columbium carbide (NbC) in No. 71 by GGA-PBEsol -> cell volume V (4 atoms) 44.01 Å³, volume per atom 11.00 Å³
YIn2AlSe6 in C2/c by r2SCAN+rVV10 -> unit-cell volume (Z = 4) 1118 Å³, volume per atom 27.94 Å³